Computed values

r2SCAN with spin–orbit coupling run on As4Sn3 in No. 215 (remark: The undoped crystal's own electrons and holes change the coefficient by 10 μV/K or more up to 10¹⁹ per cm³ at 900 K, and the second set's often at heavier doping and lower temperature too. Those values hang on the gap, and on giving electrons and holes the same relaxation time. r2SCAN usually makes a gap too narrow. HSE06 gives these bands a gap of 1.09 eV) finished: undoped Seebeck coefficient (600 K) = -258 μV/K, undoped Seebeck coefficient (900 K) = -170 μV/K
r2SCAN with spin–orbit coupling run on O4Sn2Ti in No. 135 (remark: The undoped crystal's own electrons and holes change the coefficient by 10 μV/K or more up to 10¹⁸ per cm³ at 900 K, and the second set's often at heavier doping and lower temperature too. Those values hang on the gap, and on giving electrons and holes the same relaxation time. r2SCAN usually makes a gap too narrow) finished: undoped Seebeck coefficient (a, 600 K) = 844 μV/K, undoped Seebeck coefficient (a, 900 K) = 665 μV/K, undoped Seebeck coefficient (c, 600 K) = -244 μV/K, undoped Seebeck coefficient (c, 900 K) = -198 μV/K
r2SCAN with spin–orbit coupling run on Ba3P6Si4 in No. 11 (remark: The undoped crystal's own electrons and holes change the coefficient by 10 μV/K or more up to 10¹⁹ per cm³ at 900 K, and the second set's often at heavier doping and lower temperature too. Those values hang on the gap, and on giving electrons and holes the same relaxation time. r2SCAN usually makes a gap too narrow. HSE06 gives these bands a gap of 1.08 eV) finished: undoped Seebeck coefficient (best conducting, 600 K) = -546 μV/K, undoped Seebeck coefficient (best conducting, 900 K) = -454 μV/K, undoped Seebeck coefficient (second, 600 K) = 445 μV/K, undoped Seebeck coefficient (second, 900 K) = 368 μV/K, undoped Seebeck coefficient (third, 600 K) = 207 μV/K, undoped Seebeck coefficient (third, 900 K) = 94 μV/K
r2SCAN with spin–orbit coupling run on Cu2Ga2S3Se in No. 5 (remark: The undoped crystal's own electrons and holes change the coefficient by 10 μV/K or more up to 10¹⁸ per cm³ at 900 K, and the second set's often at heavier doping and lower temperature too. Those values hang on the gap, and on giving electrons and holes the same relaxation time. r2SCAN usually makes a gap too narrow. HSE06 gives these bands a gap of 1.93 eV) finished: undoped Seebeck coefficient (600 K) = -626 μV/K, undoped Seebeck coefficient (900 K) = -420 μV/K
r2SCAN with spin–orbit coupling run on C2Cs2Pt in No. 164 (remark: The undoped crystal's own electrons and holes change the coefficient by 10 μV/K or more up to 10¹⁸ per cm³ at 900 K, and the second set's often at heavier doping and lower temperature too. Those values hang on the gap, and on giving electrons and holes the same relaxation time. r2SCAN usually makes a gap too narrow. HSE06 gives these bands a gap of 1.53 eV) finished: undoped Seebeck coefficient (600 K) = 5 μV/K, undoped Seebeck coefficient (900 K) = 21 μV/K
HSE06 with spin–orbit coupling run on AuBr3Rb in No. 12 finished: undoped Seebeck coefficient (best conducting, 600 K) = -349 μV/K, undoped Seebeck coefficient (best conducting, 900 K) = -212 μV/K, undoped Seebeck coefficient (second, 600 K) = 104 μV/K, undoped Seebeck coefficient (second, 900 K) = 47 μV/K, undoped Seebeck coefficient (third, 600 K) = 838 μV/K, undoped Seebeck coefficient (third, 900 K) = 634 μV/K
HSE06 with spin–orbit coupling run on copper tungsten selenide (Cu2WSe4) in No. 111 finished: undoped Seebeck coefficient (900 K) = 66 μV/K
HSE06 with spin–orbit coupling run on magnesium tetraphosphide (MgP4) in No. 14 finished: undoped Seebeck coefficient (900 K) = -50 μV/K
r2SCAN with spin–orbit coupling run on In4N12P6S in No. 8 (remark: The undoped crystal's own electrons and holes change the coefficient by 10 μV/K or more up to 10¹⁹ per cm³ at 900 K, and the second set's often at heavier doping and lower temperature too. Those values hang on the gap, and on giving electrons and holes the same relaxation time. r2SCAN usually makes a gap too narrow. HSE06 gives these bands a gap of 1.52 eV) finished: undoped Seebeck coefficient (best conducting, 600 K) = -31 μV/K, undoped Seebeck coefficient (best conducting, 900 K) = -8 μV/K, undoped Seebeck coefficient (second, 600 K) = 109 μV/K, undoped Seebeck coefficient (second, 900 K) = 74 μV/K, undoped Seebeck coefficient (third, 600 K) = -516 μV/K, undoped Seebeck coefficient (third, 900 K) = -396 μV/K
HSE06 with spin–orbit coupling run on Ba2Ge in No. 62 finished: undoped Seebeck coefficient (300 K) = -62 μV/K, undoped Seebeck coefficient (600 K) = -27 μV/K
HSE06 with spin–orbit coupling run on As2CaMg2 in No. 164 finished: undoped Seebeck coefficient (a, 900 K) = -647 μV/K, undoped Seebeck coefficient (c, 900 K) = 670 μV/K
HSE06 with spin–orbit coupling run on niobium diphosphide (NbP2) in No. 12 finished: undoped Seebeck coefficient (best conducting, 300 K) = -2 μV/K, undoped Seebeck coefficient (best conducting, 600 K) = -19 μV/K, undoped Seebeck coefficient (best conducting, 900 K) = -35 μV/K, undoped Seebeck coefficient (second, 300 K) = 65 μV/K, undoped Seebeck coefficient (second, 600 K) = 69 μV/K, undoped Seebeck coefficient (second, 900 K) = 48 μV/K
r2SCAN with spin–orbit coupling run on chalcopyrite AIS in No. 122 (remark: The undoped crystal's own electrons and holes change the coefficient by 10 μV/K or more up to 10¹⁸ per cm³ at 900 K, and the second set's often at heavier doping and lower temperature too. Those values hang on the gap, and on giving electrons and holes the same relaxation time. r2SCAN usually makes a gap too narrow. HSE06 gives these bands a gap of 1.48 eV) finished: undoped Seebeck coefficient (600 K) = -515 μV/K, undoped Seebeck coefficient (900 K) = -352 μV/K
HSE06 with spin–orbit coupling run on Ga2GeTe in No. 122 finished: undoped Seebeck coefficient (a, 600 K) = -536 μV/K, undoped Seebeck coefficient (a, 900 K) = -363 μV/K, undoped Seebeck coefficient (c, 600 K) = -547 μV/K, undoped Seebeck coefficient (c, 900 K) = -364 μV/K
r2SCAN with spin–orbit coupling run on molybdenum tetraphosphide (MoP4) in No. 15 (remark: The undoped crystal's own electrons and holes change the coefficient by 10 μV/K or more up to 10²⁰ per cm³ at 300 K, up to 10²⁰ at 600 K and up to 10²⁰ at 900 K, and the second set's often at heavier doping and lower temperature too. Those values, of which some even have their sign reversed, hang on the overlap, and on giving electrons and holes the same relaxation time. r2SCAN can close a real gap. HSE06 gives these bands a gap of 0.03 eV) finished: undoped Seebeck coefficient (300 K) = -14 μV/K, undoped Seebeck coefficient (600 K) = -19 μV/K, undoped Seebeck coefficient (900 K) = -16 μV/K
HSE06 with spin–orbit coupling run on AgAuP3 in No. 12 finished: undoped Seebeck coefficient (300 K) = -310 μV/K, undoped Seebeck coefficient (600 K) = -189 μV/K, undoped Seebeck coefficient (900 K) = -154 μV/K
r2SCAN with spin–orbit coupling run on Cs2Te3 in No. 36 (remark: The undoped crystal's own electrons and holes change the coefficient by 10 μV/K or more up to 10¹⁸ per cm³ at 600 K and up to 10¹⁹ at 900 K, and the second set's often at heavier doping and lower temperature too. Those values, of which some even have their sign reversed, hang on the gap, and on giving electrons and holes the same relaxation time. r2SCAN usually makes a gap too narrow. HSE06 gives these bands a gap of 1.08 eV) finished: undoped Seebeck coefficient (a, 600 K) = -509 μV/K, undoped Seebeck coefficient (a, 900 K) = -370 μV/K, undoped Seebeck coefficient (c, 600 K) = -412 μV/K, undoped Seebeck coefficient (c, 900 K) = -333 μV/K
HSE06 with spin–orbit coupling run on BaCd2Ge2Li2 in No. 166 finished: undoped Seebeck coefficient (c, 300 K) = -37 μV/K, undoped Seebeck coefficient (c, 600 K) = -67 μV/K, undoped Seebeck coefficient (c, 900 K) = -85 μV/K
r2SCAN with spin–orbit coupling run on Mo2Se3S in P-6m2 (remark: The undoped crystal's own electrons and holes change the coefficient by 10 μV/K or more up to 10¹⁹ per cm³ at 600 K and up to 10¹⁹ at 900 K, and the second set's often at heavier doping and lower temperature too. Those values, of which some even have their sign reversed, hang on the gap, and on giving electrons and holes the same relaxation time. r2SCAN usually makes a gap too narrow) finished: undoped Seebeck coefficient (a, 300 K) = -299 μV/K, undoped Seebeck coefficient (a, 600 K) = -146 μV/K, undoped Seebeck coefficient (a, 900 K) = -79 μV/K
r2SCAN with spin–orbit coupling run on NdCuW2O8 in P-1 (remark: The undoped crystal's own electrons and holes change the coefficient by 10 μV/K or more up to 10¹⁸ per cm³ at 900 K, and the second set's often at heavier doping and lower temperature too. Those values hang on the gap, and on giving electrons and holes the same relaxation time. r2SCAN usually makes a gap too narrow. In the DFT code and without spin-orbit coupling, HSE06 gives these bands a gap of 2.52 eV) finished: undoped Seebeck coefficient (best conducting, 900 K) = -520 μV/K, undoped Seebeck coefficient (second, 900 K) = -799 μV/K, undoped Seebeck coefficient (third, 900 K) = -184 μV/K
r2SCAN with spin–orbit coupling run on Cu2O7Sr4 in No. 14 (remark: The undoped crystal's own electrons and holes change the coefficient by 10 μV/K or more up to 10¹⁹ per cm³ at 900 K, and the second set's often at heavier doping and lower temperature too. Those values hang on the gap, and on giving electrons and holes the same relaxation time. r2SCAN usually makes a gap too narrow) finished: undoped Seebeck coefficient (third, 600 K) = -540 μV/K
r2SCAN with spin–orbit coupling run on Hg2O3Zn in No. 36 (remark: The undoped crystal's own electrons and holes change the coefficient by 10 μV/K or more up to 10²⁰ per cm³ at 300 K, up to 10²⁰ at 600 K and up to 10²¹ at 900 K, and the second set's often at heavier doping and lower temperature too. Those values, of which some even have their sign reversed, hang on the gap, and on giving electrons and holes the same relaxation time. r2SCAN usually makes a gap too narrow. HSE06 gives these bands a gap of 0.08 eV) finished: undoped Seebeck coefficient (300 K) = -52 μV/K, undoped Seebeck coefficient (600 K) = -61 μV/K, undoped Seebeck coefficient (900 K) = -57 μV/K
HSE06 with spin–orbit coupling run on YAuTe2 in Amm2 finished: undoped Seebeck coefficient (a, 300 K) = -1 μV/K, undoped Seebeck coefficient (a, 600 K) = -1 μV/K, undoped Seebeck coefficient (a, 900 K) = -2 μV/K, undoped Seebeck coefficient (b, 300 K) = -1 μV/K, undoped Seebeck coefficient (b, 600 K) = -2 μV/K, undoped Seebeck coefficient (b, 900 K) = -4 μV/K
r2SCAN with spin–orbit coupling run on AuCuS4 in No. 13 (remark: The undoped crystal's own electrons and holes change the coefficient by 10 μV/K or more up to 10¹⁸ per cm³ at 300 K, up to 10¹⁹ at 600 K and up to 10²⁰ at 900 K, and the second set's often at heavier doping and lower temperature too. Those values, of which some even have their sign reversed, hang on the gap, and on giving electrons and holes the same relaxation time. r2SCAN usually makes a gap too narrow. HSE06 gives these bands a gap of 0.71 eV) finished: undoped Seebeck coefficient (best conducting, 300 K) = -196 μV/K, undoped Seebeck coefficient (best conducting, 600 K) = -95 μV/K, undoped Seebeck coefficient (best conducting, 900 K) = -35 μV/K, undoped Seebeck coefficient (second, 300 K) = 89 μV/K, undoped Seebeck coefficient (second, 600 K) = -34 μV/K, undoped Seebeck coefficient (second, 900 K) = -41 μV/K
r2SCAN with spin–orbit coupling run on Mo2O11V2 in No. 166 (remark: The undoped crystal's own electrons and holes change the coefficient by 10 μV/K or more up to 10¹⁸ per cm³ at 600 K and up to 10¹⁹ at 900 K, and the second set's often at heavier doping and lower temperature too. Those values, of which some even have their sign reversed, hang on the gap, and on giving electrons and holes the same relaxation time. r2SCAN usually makes a gap too narrow. HSE06 gives these bands a gap of 1.74 eV) finished: undoped Seebeck coefficient (a, 600 K) = -467 μV/K, undoped Seebeck coefficient (a, 900 K) = -371 μV/K, undoped Seebeck coefficient (c, 600 K) = -626 μV/K, undoped Seebeck coefficient (c, 900 K) = -332 μV/K
HSE06 with spin–orbit coupling run on arsenopyrite-type rhodium diantimonide finished: undoped Seebeck coefficient (best conducting, 300 K) = 19 μV/K, undoped Seebeck coefficient (best conducting, 600 K) = 12 μV/K, undoped Seebeck coefficient (best conducting, 900 K) = -21 μV/K, undoped Seebeck coefficient (second, 300 K) = -19 μV/K, undoped Seebeck coefficient (second, 600 K) = -43 μV/K, undoped Seebeck coefficient (second, 900 K) = -2 μV/K
r2SCAN with spin–orbit coupling run on CuS3ScSr in No. 63 (remark: The undoped crystal's own electrons and holes change the coefficient by 10 μV/K or more up to 10¹⁸ per cm³ at 900 K, and the second set's often at heavier doping and lower temperature too. Those values hang on the gap, and on giving electrons and holes the same relaxation time. r2SCAN usually makes a gap too narrow) finished: undoped Seebeck coefficient (a, 600 K) = -105 μV/K, undoped Seebeck coefficient (a, 900 K) = -169 μV/K, undoped Seebeck coefficient (b, 600 K) = -498 μV/K, undoped Seebeck coefficient (b, 900 K) = -339 μV/K, undoped Seebeck coefficient (c, 600 K) = 206 μV/K, undoped Seebeck coefficient (c, 900 K) = 208 μV/K
r2SCAN with spin–orbit coupling run on BiInTe3 in No. 11 (remark: The undoped crystal's own electrons and holes change the coefficient by 10 μV/K or more up to 10¹⁹ per cm³ at 300 K, up to 10²⁰ at 600 K and up to 10²⁰ at 900 K, and the second set's often at heavier doping and lower temperature too. Those values, of which some even have their sign reversed, hang on the gap, and on giving electrons and holes the same relaxation time. r2SCAN usually makes a gap too narrow. HSE06 gives these bands a gap of 0.24 eV) finished: undoped Seebeck coefficient (third, 300 K) = -158 μV/K, undoped Seebeck coefficient (third, 600 K) = -117 μV/K, undoped Seebeck coefficient (third, 900 K) = -93 μV/K
HSE06 with spin–orbit coupling run on Ir6Sn5B2 in P-62m finished: undoped Seebeck coefficient (300 K) = -1 μV/K, undoped Seebeck coefficient (600 K) = 3 μV/K, undoped Seebeck coefficient (900 K) = 6 μV/K
r2SCAN with spin–orbit coupling run on AsAuO6Te in No. 163 (remark: The undoped crystal's own electrons and holes change the coefficient by 10 μV/K or more up to 10²¹ per cm³ at 300 K, up to 10²¹ at 600 K and up to 10²¹ at 900 K, and the second set's often at heavier doping and lower temperature too. Those values, of which some even have their sign reversed, hang on the overlap, and on giving electrons and holes the same relaxation time. r2SCAN can close a real gap) finished: undoped Seebeck coefficient (300 K) = 19 μV/K, undoped Seebeck coefficient (600 K) = 8 μV/K, undoped Seebeck coefficient (900 K) = -5 μV/K
HSE06 with spin–orbit coupling run on InPPt5 in No. 123 finished: undoped Seebeck coefficient (a, 300 K) = 1 μV/K, undoped Seebeck coefficient (a, 600 K) = 3 μV/K, undoped Seebeck coefficient (a, 900 K) = 4 μV/K, undoped Seebeck coefficient (c, 300 K) = -4 μV/K, undoped Seebeck coefficient (c, 600 K) = -8 μV/K, undoped Seebeck coefficient (c, 900 K) = -12 μV/K
r2SCAN with spin–orbit coupling run on Ag5InF8 in C2/m (remark: The undoped crystal's own electrons and holes change the coefficient by 10 μV/K or more up to 10¹⁸ per cm³ at 600 K and up to 10²⁰ at 900 K, and the second set's often at heavier doping and lower temperature too. Those values, of which some even have their sign reversed, hang on the gap, and on giving electrons and holes the same relaxation time. r2SCAN usually makes a gap too narrow. HSE06 gives these bands a gap of 2.23 eV; The holes are so heavy that they may hop rather than move in bands, which the calculation assumes) finished: undoped Seebeck coefficient (600 K) = -649 μV/K, undoped Seebeck coefficient (900 K) = -445 μV/K